Calculated properties

Ga2Te2S (Cc) was studied in WC (remark: doubtful: it includes the strain energy of another functional's geometry), where its enthalpy of mixing ΔH_mix from the I41md end members Ga2S3 and Ga2Te3 equals -23.27 meV per atom.